Simulation summary

Fe4ZnB4 (space group P-4m2) | PBEsol, quasi-harmonic to first order | average α_L (PBEsol, 300–1000 K) 10.4 10⁻⁶/K | mean linear thermal expansivity at 300 K calculated with the PBEsol functional 8.9 10⁻⁶/K | thermodynamic Gruneisen parameter γ_th from PBEsol at T = 300 K 1.49 | (∂P/∂T)_V at 300 K from PBEsol 5.56 MPa/K
vacancy-ordered double perovskite cesium tin(IV) chloride (space group No. 225) | PBE | density 3.19 g/cm3 | energy relative to competing phases -129 meV atom⁻¹ | cohesive energy of the solid 3.03 eV/atom
CaMgSn (space group No. 62) | r²SCAN | total magnetic moment per atom 0.00 Bohr magnetons per atom
zinc-blende gallium arsenide (space group No. 216), under biaxial strain of -3% in the (111) plane | r²SCANh | computed lowest direct bandgap 1.619 eV [experimental value: unstrained GaAs (zincblende, F-43m): band gap 1.4 eV]